{"compound": "tetragonal Sc2RuNi", "space_group": "P4/mmm, No. 123", "method": "PBEsol+DMFT", "electronic heat capacity coefficient γ [mJ/(mol K²)]": 3.688}
{"compound": "BaSrCa2In4", "space_group": "R-3m", "method": "r²SCAN", "energy above hull [meV/atom]": 52, "cohesive energy [eV/atom]": 2.73, "states at Fermi level [per eV per atom]": 0.47, "unenhanced Sommerfeld coefficient [mJ/(mol K²)]": 8.88, "density [g/cm³]": 4.93}
{"compound": "cobalt diselenide (CoSe2)", "system": "(001)-oriented film, roughly 10 Å in thickness, outermost Se sites occupied by S", "method": "PBEsol+DMFT", "electronic heat capacity coefficient γ [mJ/(mol K²)]": 9.447}
{"compound": "TiNb2Sb", "space_group": "P42/mmc", "method": "r²SCAN", "energy above hull [meV/atom]": 27, "cohesive energy [eV/atom]": 5.39, "states at Fermi level [per eV per atom]": 1.00, "unenhanced Sommerfeld coefficient [mJ/(mol K²)]": 9.44, "density [g/cm³]": 8.13, "formation energy with spin-orbit coupling [eV/atom]": -0.362}
{"compound": "cubic SnN2", "space_group": "Pa-3, No. 205", "method": "r²SCAN", "isochoric heat capacity (50 K) [J/(mol K)]": 5.1, "isochoric heat capacity (100 K) [J/(mol K)]": 16.8, "isochoric heat capacity (200 K) [J/(mol K)]": 36.9, "isochoric heat capacity (298 K) [J/(mol K)]": 50.4, "isochoric heat capacity (600 K) [J/(mol K)]": 66.6, "isochoric heat capacity (1000 K) [J/(mol K)]": 71.7}
{"compound": "KAgCmTe3", "space_group": "Cmcm", "method": "r2SCAN+rVV10", "energy above hull [meV/atom]": 68, "cohesive energy [eV/atom]": 3.63, "states at Fermi level [per eV per atom]": 0.57, "unenhanced Sommerfeld coefficient [×10⁻⁴ k_B/K per atom]": 1.62, "density [g/cm³]": 6.64, "net moment [μB per formula unit]": 0.00}
{"compound": "Y2PtCuGa4", "space_group": "Amm2", "method": "r²SCAN", "energy above hull [meV/atom]": 17, "cohesive energy [eV/atom]": 4.44, "states at Fermi level [per eV per atom]": 0.27, "unenhanced Sommerfeld coefficient [mJ/(mol K²)]": 5.04, "density [g/cm³]": 8.29, "formation energy with spin-orbit coupling [eV/atom]": -0.789}
{"compound": "orthorhombic BaCaSi4", "space_group": "Pbam, No. 55", "method": "r²SCAN", "energy above hull [meV/atom]": 102, "cohesive energy [eV/atom]": 4.14, "states at Fermi level [per eV per atom]": 0.45, "unenhanced Sommerfeld coefficient [mJ/(mol K²)]": 6.42, "density [g/cm³]": 3.38}
{"compound": "monoclinic Ta4Si", "space_group": "P2/c, No. 13", "method": "PET-MAD, harmonic, at constant volume, on a structure that the potential relaxed and DFT didn't", "harmonic heat capacity at 298 K by a learned potential [J/(mol K)]": 116.0}
{"compound": "hexagonal Mg3Ga", "space_group": "P63/mmc, No. 194", "method": "r²SCAN", "energy above hull [meV/atom]": 36, "cohesive energy [eV/atom]": 2.08, "states at Fermi level [per eV per atom]": 0.42, "unenhanced Sommerfeld coefficient [mJ/(mol K²)]": 3.96, "density [g/cm³]": 2.96}
{"compound": "hexagonal calcium monophosphide (CaP)", "space_group": "P-62m, No. 189", "method": "r²SCAN", "vibrational entropy (50 K) [J/(mol K)]": 2.8, "vibrational entropy (100 K) [J/(mol K)]": 14.2, "vibrational entropy (200 K) [J/(mol K)]": 37.6, "vibrational entropy (298 K) [J/(mol K)]": 55.0, "vibrational entropy (600 K) [J/(mol K)]": 88.2, "vibrational entropy (1000 K) [J/(mol K)]": 113.2}
{"compound": "tetragonal WFeRh2", "space_group": "P4/mmm, No. 123", "method": "r²SCAN", "energy above hull [meV/atom]": 112, "cohesive energy [eV/atom]": 5.99, "states at Fermi level [per eV per atom]": 0.40, "unenhanced Sommerfeld coefficient [mJ/(mol K²)]": 3.80, "density [g/cm³]": 13.48, "formation energy with spin-orbit coupling [eV/atom]": -0.106}
{"compound": "TiGa2", "space_group": "Cmmm", "method": "PBEsol+DMFT", "electronic heat capacity coefficient γ [mJ/(mol K²)]": 2.940}
{"compound": "tetragonal Ag2MnGaSe4", "space_group": "I-4, No. 82", "method": "r2SCAN+rVV10", "energy above hull [meV/atom]": 54, "cohesive energy [eV/atom]": 3.43, "states at Fermi level [per eV per atom]": 0.40, "unenhanced Sommerfeld coefficient [mJ/(mol K²)]": 7.60, "density [g/cm³]": 5.54}
{"compound": "MgRhF6", "space_group": "R-3", "method": "r²SCAN", "isochoric heat capacity (50 K) [J/(mol K)]": 25.6, "isochoric heat capacity (100 K) [J/(mol K)]": 72.0, "isochoric heat capacity (200 K) [J/(mol K)]": 133.6, "isochoric heat capacity (298 K) [J/(mol K)]": 161.6, "isochoric heat capacity (600 K) [J/(mol K)]": 188.8, "isochoric heat capacity (1000 K) [J/(mol K)]": 195.2}
{"compound": "CaNb3O8", "space_group": "Cm", "method": "r²SCAN", "energy above hull [meV/atom]": 97, "cohesive energy [eV/atom]": 6.62, "states at Fermi level [per eV per atom]": 0.09, "unenhanced Sommerfeld coefficient [mJ/(mol K²)]": 2.4, "density [g/cm³]": 4.30}
{"compound": "K2LiAlAs2", "space_group": "Ibam", "method": "r2SCAN+rVV10, quasi-harmonic to first order, at constant pressure, with the electrons' part, if any", "heat capacity at constant pressure at 300 K by r2SCAN [J/(mol K)]": 141.6}
{"compound": "monoclinic La3Fe2", "space_group": "C2/m, No. 12", "method": "r²SCAN", "energy above hull [meV/atom]": 214, "cohesive energy [eV/atom]": 4.01, "states at Fermi level [per eV per atom]": 0.99, "unenhanced Sommerfeld coefficient [mJ/(mol K²)]": 11.70, "density [g/cm³]": 6.27}
{"compound": "monoclinic Ca2ZrTiO6", "space_group": "P21/c, No. 14", "method": "r²SCAN", "vibrational entropy (50 K) [J/(mol K)]": 8, "vibrational entropy (100 K) [J/(mol K)]": 40, "vibrational entropy (200 K) [J/(mol K)]": 123, "vibrational entropy (298 K) [J/(mol K)]": 194, "vibrational entropy (600 K) [J/(mol K)]": 347, "vibrational entropy (1000 K) [J/(mol K)]": 469}
{"compound": "Rb4CaBr6", "space_group": "R-3c", "method": "r2SCAN+rVV10", "isochoric heat capacity (50 K) [J/(mol K)]": 172, "isochoric heat capacity (100 K) [J/(mol K)]": 236, "isochoric heat capacity (200 K) [J/(mol K)]": 263, "isochoric heat capacity (298 K) [J/(mol K)]": 270, "isochoric heat capacity (600 K) [J/(mol K)]": 273, "isochoric heat capacity (1000 K) [J/(mol K)]": 274}
{"compound": "rhombohedral Ru3Mo3Al2", "space_group": "R32, No. 155", "method": "PBEsol+DMFT", "electronic heat capacity coefficient γ [mJ/(mol K²)]": 17.864}
{"compound": "Zr12InSn3", "space_group": "P4/mmm", "method": "r²SCAN", "energy above hull [meV/atom]": 22, "cohesive energy [eV/atom]": 5.40, "states at Fermi level [per eV per atom]": 0.81, "unenhanced Sommerfeld coefficient [mJ/(mol K²)]": 30.4, "density [g/cm³]": 7.29, "formation energy with spin-orbit coupling [eV/atom]": -0.370}
{"compound": "tetragonal ReCoIn", "space_group": "I4mm, No. 107", "method": "PBEsol+DMFT", "electronic heat capacity coefficient γ [mJ/(mol K²)]": 11.043}
{"compound": "tetragonal SrAuO2", "space_group": "P4/mmm, No. 123", "method": "GGA-PBEsol", "entropy at 298.15 K [J/(mol K)]": 133.00}